Calculated properties

| Crystal | Space group | Method | Remark | Mixing energy relative to CrRh and CrIr in the P4/mmm structure [meV per atom] |
|---|---|---|---|---|
| Cr2IrRh | P4/mmm | LAK | doubtful: it includes the strain energy of another functional's geometry | -9.192 |